Computed values

Q: What does r²SCAN give for Al1 Ga1 P1 Sb1 (I212121)?
A: The wavenumber of the lowest-lying optical phonon at the Brillouin zone centre (negative if imaginary) is 86.97 cm⁻¹.

Q: What does PET-MAD-S 1.6 (machine-learned potential) give for Ag2 Hg1 S3 Se1 Sn1 (Cm) ([010] axis strained by +2%, remaining dimensions unchanged)?
A: The wavenumber of the lowest-lying optical phonon at the Brillouin zone centre (negative if imaginary) is 21.67 cm⁻¹.

Task: estimate the PBEsol result for Al1 O1 (Immm).
Answer: wavenumber of the lowest-lying optical phonon at the Brillouin zone centre (negative if imaginary) 324.9 cm⁻¹, isotropic average of the lattice thermal conductivity tensor at 300 K 42.21 W/(m K) and mean κ_lat of the monoisotopic crystal at T = 300 K 42.23 W/(m K)

Task: estimate the HSE06 result for Ir1 Mo1 Ni1 W1 (Pmmm).
Answer: wavenumber of the lowest-lying optical phonon at the Brillouin zone centre (negative if imaginary) 132.9 cm⁻¹

Q: What does PET-OMAD-S (machine-learned potential) give for Al2 Ga3 Hf3 (Pmmm)?
A: The wavenumber of the lowest-lying optical phonon at the Brillouin zone centre (negative if imaginary) is 82.79 cm⁻¹.

Task: estimate the SOGGA result for Pb1 Se5 Sn4 (I4/m).
Answer: wavenumber of the lowest-lying optical phonon at the Brillouin zone centre (negative if imaginary) 40.35 cm⁻¹

Q: What does HSE06 give for Al1 Ga4 P4 Sb1 (Imm2) (biaxially strained by -3% in the (001) plane)?
A: The wavenumber of the lowest-lying optical phonon at the Brillouin zone centre (negative if imaginary) is 63.31 cm⁻¹.

Task: estimate the rVV10 result for Ga1 In3 S1 Se3 (Cm) (under 4 GPa).
Answer: wavenumber of the lowest-lying optical phonon at the Brillouin zone centre (negative if imaginary) 41.89 cm⁻¹

Q: What does rVV10 give for rhombohedral InSe (shear strain of +3% between the [1-100] and [0001] directions)?
A: The wavenumber of the lowest-lying optical phonon at the Brillouin zone centre (negative if imaginary) is 36.50 cm⁻¹.

Q: What does PET-OMAD-S+D3(BJ) (machine-learned potential) give for Cu3 Nb1 Se3 Te1 (R3m)?
A: The wavenumber of the lowest-lying optical phonon at the Brillouin zone centre (negative if imaginary) is 61.88 cm⁻¹, the isotropic average of the lattice thermal conductivity tensor at 300 K is 4.981 W/(m K), the κ_L (⊥ c, 300 K) is 4.956 W/(m K), the c-axis lattice thermal conductivity at 300 K is 5.030 W/(m K) and the mean κ_lat of the monoisotopic crystal at T = 300 K is 5.056 W/(m K).

Q: What does r²SCAN give for Ca5OSe4 (I-4m2) (on the lattice of Cd5OSe4)?
A: The wavenumber of the lowest-lying optical phonon at the Brillouin zone centre (negative if imaginary) is -39.34 cm⁻¹.

Q: What does PBEsol give for ordered Mo0.5W0.5Ge2 (Cmmm) (under 3 GPa)?
A: The wavenumber of the lowest-lying optical phonon at the Brillouin zone centre (negative if imaginary) is 126.2 cm⁻¹.

Q: What does PET-MAD-S 1.6+D3(BJ) (machine-learned potential) give for Hf1 P2 Rh2 Zr1 (R3m)?
A: The wavenumber of the lowest-lying optical phonon at the Brillouin zone centre (negative if imaginary) is 79.23 cm⁻¹.

Q: What does r²SCAN give for Cd1 Cu2 S1 Sn1 Te3 (Cm)?
A: The wavenumber of the lowest-lying optical phonon at the Brillouin zone centre (negative if imaginary) is 47.55 cm⁻¹.

Task: estimate the SevenNet-l3i5 (machine-learned potential) result for F4 P1 Tl1 (C2).
Answer: wavenumber of the lowest-lying optical phonon at the Brillouin zone centre (negative if imaginary) 41.41 cm⁻¹

Task: estimate the PBEsol+D3(BJ) result for P3 Rb1 Zn4 (R-3m).
Answer: wavenumber of the lowest-lying optical phonon at the Brillouin zone centre (negative if imaginary) 53.50 cm⁻¹